With r2SCAN with HSE06 band edges, we obtain for the point defect V_Mg in Mg3Al2Si3O12 (space group Ia-3d) (remark: further charges may be stable) a spectral width of the emission at room temperature (e⁻ capture, initial q = -1) of 0.85 eV.
With r²SCAN, we obtain for CuAsS (space group P-3m1) (remark: without LO-TO splitting) a top zone-centre optical mode of 363 cm^-1.
With r²SCAN, we obtain for Hf2NbIrO8 (space group Cmm2) a lattice constant a of 6.751 angstrom, a cell parameter along the b axis of 6.768 angstrom, a c of 6.288 angstrom, a mass density of 8.902 g/cm3 and a mean distance to the closest neighbouring atom of 2.014 angstrom.
Calculations on negative charge carriers (e⁻) in cubic double perovskite Sr2ZnMoO6 with HSE06 + spin-orbit coupling yield a thermoelectric power (TEP) at 600 K with doping of 1e+18 per cubic centimetre of -764 uV/K, a thermoelectric power (TEP) at 600 K with doping of 1e+19 per cubic centimetre of -566 uV/K, a thermoelectric power (TEP) at 600 K with doping of 1e+20 per cubic centimetre of -369 uV/K and a thermoelectric power (TEP) at 600 K with doping of 1e+21 per cubic centimetre of -181 uV/K.
With r2SCAN+U, we obtain for Li2Fe2Mo3O12 (space group Pbcn) a m*h,b of 49 m₀.
With r²SCAN, we obtain for L12-ordered Fe3Pt (remark: has imaginary modes; without LO-TO splitting) a top zone-centre optical mode of 276 cm^-1.
With r2SCAN+rVV10 shifted to the HSE06 gap, we obtain for Ge3As2P (space group C2/m) a static refractive index n(0) of 3.52, an optical permittivity ε_opt of 12.4, a real part of the complex refractive index at 589 nm of 4.10, an optical anisotropy Δn in the long-wavelength limit of 0.057, a birefringence at a wavelength of 589 nm of 0.539 and an E_onset (direct absorption, α = 1/μm) of 1.41 eV.
With r2SCAN+rVV10, we obtain for cubic RbCl (110) on top of rhombohedral BaTiO3 (11-20) a work of separation per unit area of 0.555 J m-2, a minimum interfacial distance of 2.73 angstrom and a dipole-induced potential shift at the interface of -1.04 eV.
Calculations on Pt2In2B (space group Immm) with GGA-PBEsol yield a frequency of the lowest Γ-point optical mode (negative values denote imaginary frequencies) of 27.61 cm^-1.
Calculations on Mg5Zr (space group P4/mmm) with r²SCAN yield an unscreened intraband plasma energy of 4.77 eV, a lowest bare plasma energy over all polarisations of 3.68 eV, a lowest volume plasmon energy Ep of 12.27 eV, a plasmonic quality factor −ε1/ε2 at 633 nm of 0.94, a fraction of incident sunlight absorbed by an opaque specimen of 24 % and a VLT (10 nm film) of 16 %.
Calculations on VRhB3 (space group Cmcm) with r²SCAN yield a L* of 77, a redness (a*) of 4, a colour coordinate b* of -1 and a CIE 1976 a,b chroma of 4.
With r²SCAN, we obtain for the (100) surface plane of chondrodite (Mg5Si2O8F2) (outermost layer Mg, subsurface F, from the bulk band edges) a surface IP of 6.5 eV.
With r2SCAN+U, we obtain for La2Ni2O5 (space group C2/c) a largest atomic magnetic moment of 1.62 μ_B, a μ0M of 0.00 T and an energetic preference for ferromagnetism over the lowest-lying alternative ordering of -25 meV per magnetic atom.
Calculations on SrCaPt2Zn2 (space group P-3m1) with r²SCAN yield a L* of 77, a redness (a*) of -4, a colour coordinate b* of 2 and a CIE 1976 a,b chroma of 5.
With r²SCAN, we obtain for Sr5Cr2N6 (space group C2/c) a shear modulus of 40.1 GPa, a modulus of elasticity in tension of 104 GPa, a Poisson's ratio of 0.30, a mass density of 4.70 g/cm3, a K of 84.6 GPa and a universal anisotropy index A^U of 0.55.
Calculations on Mg (0001)/β-YF3-type YF3 (010) with r2SCAN+rVV10 with HSE06 band edges yield a φBn of 2.70 eV.
Calculations on Bi4Ti3O12 (BIT) (space group Aea2) with r²SCAN (remark: has imaginary modes) yield a largest imaginary phonon frequency of -54 cm^-1 and a maximum phonon frequency of 847 cm^-1.
With r²SCAN, we obtain for YZrMn17 (space group P1) a nearest-neighbour Mn–Mn distance of 2.49 angstrom, a shortest Zr–Mn bond length of 3.01 angstrom and a shortest Y–Mn bond length of 3.09 angstrom.
With r2SCAN+rVV10 with HSE06 band edges, we obtain for the point defect As_Ga in CuAu-ordered GaSb0.5As0.5 (remark: further charges may be stable) a transition level ε(+1/0) measured from the VBM of 0.27 eV and a transition level ε(+1/0) measured down from the CBM of 0.40 eV.
Calculations on HoPt3 (space group Pm-3m) with LDA yield a formation energy of -1.1 eV per atom.
With r²SCAN, we obtain for thortveitite-type scandium digermanate a centre wavenumber of the strongest Raman band of 827 cm^-1, an area percentage of the strongest Raman peak of 14, a scattering efficiency of the most intense Raman band of 54 ×10⁻⁹ per cm per sr, a Raman scattering efficiency integrated over the whole spectrum of 380 ×10⁻⁹ per cm per sr and an average high-frequency dielectric constant ε∞ of 3.58.
With r²SCAN, we obtain for the (100) half-Heusler YNiSb surface (outermost layer Ni, subsurface YSb, from the bulk band edges) a surface IP of 3.8 eV.
With GGA-PBEsol, we obtain for Heusler MnRh2Sn (space group Fm-3m) a frequency of the lowest Γ-point optical mode (negative values denote imaginary frequencies) of 160.9 cm^-1.
With r²SCAN, we obtain for HfH2S (space group R3m) (T = 300 K) a size of cubic forces relative to harmonic forces in per cent for classical thermal motion of 14, a % of heat-carrying phonon scattering from 4ph processes of 5 and a percentage of lattice thermal conductivity from wave-like tunnelling of 0.00.
With r2SCAN with HSE06 band edges, we obtain for the point defect Er_Hg in ordered Hg0.5Cd0.5O (space group R-3m) an E_ZPL (hole capture, initial charge 0) of 1.09 eV, a Franck-Condon shift dFC for capture of a hole by a center of charge 0 of 0.12 eV, an average vibrational quantum for hole capture by a center of charge 0 of 47 meV, a classical activation barrier to radiationless hole capture at a centre of charge 0 of 1.97 eV, an emission peak energy for radiative hole capture in charge state 0 of 0.97 eV and a full width at half maximum of the emission band at room temperature for hole capture at charge 0 of 0.21 eV.
With GGA-PBEsol, we obtain for PbCdSTe (space group R3m) a formation energy of -0.4 eV per atom.
Calculations on Hg2ZnS3 (space group Cmc21) with r2SCAN + spin-orbit coupling yield a hole-band spin splitting of 1 meV, a spin-splitting coefficient αVB of 0.14 eV Å, a conduction-band spin splitting of 0.00 meV and a spin-splitting coefficient αCB of 0.05 eV Å.
With HSE06, we obtain for Sr2CePtO6 (space group P21/c) a calculated Eg^dir of 3.31 eV, a calculated band gap in the presence of spin-orbit coupling of 3.01 eV and a calculated smallest direct gap including spin–orbit coupling (SOC) of 3.08 eV.
Calculations on InGa4AlSb6 (space group Pmm2) with HSEsol yield a calculated electronic band gap of 0.7 eV.
With r2SCAN+U, we obtain for the neutral point defect V_Ni in BiNiO3 (bismuth nickel oxide) (space group P21/m) (nickel-rich environment, lattice site 2d at (x, y, z) = (0.5, 0, 0.5)) a formation enthalpy of 3.0 eV.
With TM, we obtain for the point defect Bi_Sb in Y3Cu3Sb4 (space group I-43d) (substituted fraction x = 1/16) (remark: doubtful: it includes the strain energy of another functional's geometry) an energy of substitution of 0.6 eV.
Calculations on the point defect H_i in Cu2GaAlTe4 (space group I-4) with HSE06 yield a transition level ε(+1/−1) measured from the VBM of 0.57 eV and a transition level ε(+1/−1) measured down from the CBM of 1.02 eV.